First-principles data

At the PBE level, C2NbSi [P3m1, no. 156] (remark: doubtful: it includes the strain energy of another functional's geometry) shows a ΔHf of 0.03 eV atom⁻¹.
In experiments on CMo (P-6m2), the formation enthalpy is -8.4 kJ/mol (simple hexagonal, 298 K). According to r²SCAN, WC-type CMo has a ΔHf of -0.22 eV atom⁻¹.
At the r²SCAN level, N3Rb3Re [C2/m, no. 12] shows a ΔHf of -0.43 eV atom⁻¹.
According to r²SCAN, Ca2PbSnTe4 [P4/mmm, no. 123] has a ΔHf of -1.15 eV atom⁻¹.